1. Ti3AlB4 [Pmmm]: DFT-r2SCAN electrons per atom (filled shells, Ti 3d) 2.9, band centre from the Fermi level (filled shells, Ti 3d) -2.76 eV, electrons per atom (filled shells, Al 3p) 2.2, band centre from the Fermi level (filled shells, Al 3p) -3.83 eV, electrons per atom (filled shells, B 2p) 2.6, band centre from the Fermi level (filled shells, B 2p) -4.85 eV
2. NiPd4Pt2 [Cmmm]: DFT-r2SCAN electrons per atom (filled shells, Ni 3d) 8.7, band centre from the Fermi level (filled shells, Ni 3d) -2.19 eV, electrons per atom (filled shells, Pd 4d) 9.3, band centre from the Fermi level (filled shells, Pd 4d) -2.79 eV, electrons per atom (filled shells, Pt 5d) 8.9, band centre from the Fermi level (filled shells, Pt 5d) -3.17 eV
3. MgW4O12 [P1]: r2SCAN+U electrons per atom (filled shells, W 5d) 3.1, band centre from the valence band top (filled shells, W 5d) -6.00 eV, electrons per atom (filled shells, O 2p) 4.9, band centre from the valence band top (filled shells, O 2p) -4.79 eV
4. TlPaCl6 [R-3]: r2SCAN+rVV10 electrons per atom (filled shells, Cl 3p) 5.2, band centre from the valence band top (filled shells, Cl 3p) -1.64 eV
5. Ba3SbAs [P21/c]: r2SCAN+rVV10 electrons per atom (filled shells, As 4s) 1.8, band centre from the valence band top (filled shells, As 4s) -8.84 eV, electrons per atom (filled shells, As 4p) 5.0, band centre from the valence band top (filled shells, As 4p) -0.89 eV
6. AuInGeSe3 [Cmcm]: DFT-r2SCAN electrons per atom (filled shells, Au 5d) 9.5, band centre from the valence band top (filled shells, Au 5d) -3.99 eV, electrons per atom (filled shells, In 5s) 1.0, band centre from the valence band top (filled shells, In 5s) -6.23 eV, electrons per atom (filled shells, In 5p) 1.6, electrons per atom (filled shells, Ge 4s) 1.9
7. LaPd6Pt6 [Immm]: DFT-r2SCAN electrons per atom (filled shells, Pt 5d) 8.9, band centre from the Fermi level (filled shells, Pt 5d) -3.32 eV
8. C10H16FeN6O2 [Cc]: r2SCAN+rVV10 electrons per atom (filled shells, Fe 3d) 6.5, band centre from the valence band top (filled shells, Fe 3d) -1.99 eV, electrons per atom (filled shells, C 2p) 2.9, band centre from the valence band top (filled shells, C 2p) -6.43 eV, electrons per atom (filled shells, O 2p) 4.1, band centre from the valence band top (filled shells, O 2p) -5.77 eV
9. Pd5AgZn6 [Cmmm]: DFT-r2SCAN electrons per atom (filled shells, Pd 4d) 9.6, band centre from the Fermi level (filled shells, Pd 4d) -3.39 eV, electrons per atom (filled shells, Ag 4d) 9.8, band centre from the Fermi level (filled shells, Ag 4d) -5.63 eV, electrons per atom (filled shells, Zn 3d) 10, band centre from the Fermi level (filled shells, Zn 3d) -7.63 eV
10. Rb2CePd3F12 [R-3m]: DFT-r2SCAN electrons per atom (filled shells, Rb 4p) 6.0, band centre from the valence band top (filled shells, Rb 4p) -8.99 eV, electrons per atom (filled shells, Ce 5d) 1.2, band centre from the valence band top (filled shells, Ce 5d) -3.59 eV, electrons per atom (filled shells, Ce 4f) 0.8, band centre from the valence band top (filled shells, Ce 4f) -2.58 eV
11. Zn(HSO4)2 [P21/c]: DFT-r2SCAN electrons per atom (filled shells, Zn 3d) 10, band centre from the valence band top (filled shells, Zn 3d) -3.69 eV, electrons per atom (filled shells, H 1s) 0.4, band centre from the valence band top (filled shells, H 1s) -8.42 eV, electrons per atom (filled shells, S 3p) 1.3, band centre from the valence band top (filled shells, S 3p) -6.43 eV
12. GaRhF6 [C2/m]: r2SCAN+rVV10 electrons per atom (filled shells, Ga 4s) 0.4, band centre from the valence band top (filled shells, Ga 4s) -7.82 eV, electrons per atom (filled shells, Ga 4p) 0.5, band centre from the valence band top (filled shells, Ga 4p) -5.91 eV, electrons per atom (filled shells, Rh 4d) 7.0, band centre from the valence band top (filled shells, Rh 4d) -1.87 eV
13. Fe6IrGe [P4/mmm]: DFT-r2SCAN electrons per atom (filled shells, Fe 3d) 6.7, band centre from the Fermi level (filled shells, Fe 3d) -2.86 eV, electrons per atom (filled shells, Ir 5d) 8.1, band centre from the Fermi level (filled shells, Ir 5d) -3.55 eV, electrons per atom (filled shells, Ge 4s) 1.5, band centre from the Fermi level (filled shells, Ge 4s) -9.89 eV
14. Ba2CuF7 [C2/c]: DFT-r2SCAN electrons per atom (filled shells, Ba 5p) 5.9, band centre from the valence band top (filled shells, Ba 5p) -9.15 eV, electrons per atom (filled shells, Cu 3d) 8.8, band centre from the valence band top (filled shells, Cu 3d) -2.81 eV, electrons per atom (filled shells, F 2p) 5.7, band centre from the valence band top (filled shells, F 2p) -2.08 eV
15. LaFe [R-3m]: r2SCAN+rVV10 electrons per atom (filled shells, La 5d) 2.5, band centre from the Fermi level (filled shells, La 5d) -1.44 eV, electrons per atom (filled shells, La 4f) 0.2, band centre from the Fermi level (filled shells, La 4f) -1.07 eV, electrons per atom (filled shells, Fe 3d) 6.7, band centre from the Fermi level (filled shells, Fe 3d) -2.14 eV
16. Ba6PSe2I3 [C2/m]: r2SCAN+rVV10 electrons per atom (filled shells, Ba 5p) 6.0, band centre from the Fermi level (filled shells, Ba 5p) -14.81 eV, electrons per atom (filled shells, P 3p) 5.0, band centre from the Fermi level (filled shells, P 3p) -2.31 eV, electrons per atom (filled shells, Se 4p) 5.4, band centre from the Fermi level (filled shells, Se 4p) -3.85 eV
17. r-BN [R3m]: r2SCAN+rVV10 electrons per atom (filled shells, B 2p) 1.3, band centre from the valence band top (filled shells, B 2p) -4.28 eV, electrons per atom (filled shells, N 2p) 4.2, band centre from the valence band top (filled shells, N 2p) -4.23 eV
18. Cu2AlCrO4 [P-3m1]: r2SCAN+U electrons per atom (filled shells, O 2p) 5.1, band centre from the valence band top (filled shells, O 2p) -5.06 eV
19. Sn3BrCl5 [C2/m]: r2SCAN+rVV10 electrons per atom (filled shells, Sn 5s) 1.9, band centre from the valence band top (filled shells, Sn 5s) -4.99 eV, electrons per atom (filled shells, Sn 5p) 1.3, electrons per atom (filled shells, Br 4p) 5.4, band centre from the valence band top (filled shells, Br 4p) -2.49 eV, electrons per atom (filled shells, Cl 3p) 5.4
20. MnSb2N4H8S4 [C2/c]: r2SCAN+rVV10 electrons per atom (filled shells, Mn 3d) 5.2, band centre from the valence band top (filled shells, Mn 3d) -2.28 eV, electrons per atom (filled shells, Sb 5s) 1.8, band centre from the valence band top (filled shells, Sb 5s) -8.76 eV, electrons per atom (filled shells, Sb 5p) 2.1, band centre from the valence band top (filled shells, Sb 5p) -3.61 eV
21. PrSn3 [Pm-3m]: DFT-r2SCAN electrons per atom (filled shells, Pr 5d) 2.4, band centre from the Fermi level (filled shells, Pr 5d) -2.93 eV, electrons per atom (filled shells, Sn 5s) 1.5, band centre from the Fermi level (filled shells, Sn 5s) -7.13 eV, electrons per atom (filled shells, Sn 5p) 2.4, band centre from the Fermi level (filled shells, Sn 5p) -2.98 eV
22. La8RuAl2 [C2/m]: DFT-r2SCAN electrons per atom (filled shells, Al 3p) 2.1, band centre from the Fermi level (filled shells, Al 3p) -1.29 eV
23. ScHfGe4 [Amm2]: DFT-r2SCAN electrons per atom (filled shells, Sc 3d) 2.0, band centre from the Fermi level (filled shells, Sc 3d) -2.11 eV, electrons per atom (filled shells, Hf 5d) 3.2, band centre from the Fermi level (filled shells, Hf 5d) -2.82 eV, electrons per atom (filled shells, Ge 4s) 1.4, band centre from the Fermi level (filled shells, Ge 4s) -8.66 eV
24. C9H5CrFO3 [P21/c]: r2SCAN+rVV10 electrons per atom (filled shells, O 2p) 4.5, band centre from the valence band top (filled shells, O 2p) -5.97 eV, electrons per atom (filled shells, F 2p) 5.3, band centre from the valence band top (filled shells, F 2p) -6.75 eV